Simulation summary

We ran r2SCAN+rVV10 on Rb4In2S5 [No. 2] and found that its isochoric heat capacity (50 K) is 128 J/(mol K), its isochoric heat capacity (100 K) is 196 J/(mol K), its isochoric heat capacity (200 K) is 245 J/(mol K), its isochoric heat capacity (298 K) is 260 J/(mol K), its isochoric heat capacity (600 K) is 271 J/(mol K) and its isochoric heat capacity (1000 K) is 273 J/(mol K).
Experimentally, BiTaO4 (phase not stated) has a heat capacity of 119.3 J/(mol K) (298.15 K). When BiTaO4 [No. 2] is calculated with r2SCAN, the isochoric heat capacity (50 K) is 27.6 J/(mol K), the isochoric heat capacity (100 K) is 58.2 J/(mol K), the isochoric heat capacity (200 K) is 98.4 J/(mol K), the isochoric heat capacity (298 K) is 118.8 J/(mol K), the isochoric heat capacity (600 K) is 139.8 J/(mol K) and the isochoric heat capacity (1000 K) is 145.8 J/(mol K).